First-principles data

silver fluoride (AgF) in P63/mmc / r²SCAN / hole mass (in the ab plane): 8.1 m_e / hole mass (along c): 0.78 m_e
RbSbTeO6 in P312 / r²SCAN / lattice thermal conductivity in its best direction at 300 K by the Boltzmann equation in r2SCAN: 8.67 W/(m K)
V3Te in Pm-3n, (310) surface / r²SCAN / surface energy: 1.93 J/m²
intermetallic V3In in Pm-3n, external pressure of 6 GPa / HSE / calculated band gap: 0.00 eV [expt.: V3In (A15, Pm-3n) at ambient pressure: band gap 0 eV (a metal, no gap)]
B1 PbS, W interstitial defect / r²SCAN+rVV10 with HSE06 band edges (remark: further charges may be stable) / unpaired electrons (charge +6): 0.00 / unpaired electrons (charge +5): 1 / unpaired electrons (charge +4): 2
intermetallic Mg2Sc2Au3Zn in P-4m2 / GGA-PBEsol / elastic constant C33: 128.3 GPa / elastic constant C44: 61.68 GPa / Poisson's ratio (Hill average): 0.318 / longitudinal speed of sound in a polycrystal: 4.067 km/s / transverse speed of sound in a polycrystal: 2.102 km/s / elastic Debye temperature: 268.4 K
bismuth rhodium sulfide (BiRhS) in P213 / HSE / calculated band gap: 0.98 eV
Cs2Cu2TiGeO6 in P21/m / r²SCAN+rVV10 / bulk modulus: 29 GPa